DFT results

Pb<sub>2</sub>Hf<sub>2</sub>ZrO<sub>8</sub> (space group No. 12) / PBEsol / volume of the conventional unit cell 402.4 Å³ / number of atoms in the cell 26